Task: estimate the mBEEF result for Zr3Ca2O8 (space group C2/m).
Answer: volume of the unit cell 377.4 Å³ and number of atoms in the cell 26

Q: What does GGA-PBE give for ZrMoP (space group P-62m)?
A: The unit cell volume (9 atoms) is 144.4 Å³.

Task: estimate the r2SCAN meta-GGA result for In3CuSr2 (space group Fmmm).
Answer: conventional cell volume (Z = 8) 1362 Å³

Task: estimate the r2SCAN meta-GGA result for MgCuBe (space group P4122).
Answer: volume of the unit cell (12 atoms) 152.4 Å³

Q: What does PET-OMAD-S (machine-learned potential) give for D019 CdMg3?
A: The conventional cell volume is 169.2 Å³, the number of formula units Z is 2 and the volume per atom is 21.15 Å³.

Q: What does r2SCAN+rVV10 give for MgZnSe2 (space group P-4m2)?
A: The unit-cell volume (4 atoms) is 96.80 Å³ and the volume per atom is 24.20 Å³.

Task: estimate the GGA-PBE result for delta-SnAu.
Answer: cell volume 96.49 Å³, number of atoms in the cell 4 and volume per atom 24.12 Å³

Q: What does r2SCAN+U give for Mo2Sm2O7 (space group I41/a)?
A: The unit-cell volume (44 atoms) is 567.2 Å³ and the volume per atom is 12.89 Å³.

Task: estimate the r2SCAN meta-GGA result for TiHf3CN3 (space group Pm-3m).
Answer: volume of the unit cell 91.20 Å³, number of formula units Z 1 and volume per atom 11.40 Å³

Task: estimate the rev-vdW-DF2 result for Sr2Si5N8 (space group Pmn21).
Answer: unit-cell volume (30 atoms) 367.2 Å³

Task: estimate the r2SCAN+D3(BJ) result for Ta2ZnCl6 (space group C2/m).
Answer: volume of the conventional unit cell 364.7 Å³ and number of atoms in the cell 18

Task: estimate the HSE06 hybrid DFT result for TiZrPb2N4 (space group P4mm).
Answer: volume of the unit cell 121.9 Å³ and number of formula units Z 1

Q: What does PBE+D3 give for Nb4Sr5O15 (space group P-3c1)?
A: The volume of the conventional unit cell is 639.4 Å³, the number of formula units Z is 2 and the volume per atom is 13.32 Å³.

Task: estimate the r2SCAN meta-GGA result for Al4LaCa (space group F-43m).
Answer: unit cell volume 523.9 Å³ and number of atoms in the cell 24

Task: estimate the r2SCAN meta-GGA result for GaCuRhTi (space group F-43m).
Answer: conventional cell volume 220.7 Å³, number of formula units Z 4 and volume per atom 13.79 Å³

Q: What does r2SCAN+rVV10 give for LuLa4 (space group I4/m)?
A: The cell volume (10 atoms) is 345.2 Å³ and the volume per atom is 34.52 Å³.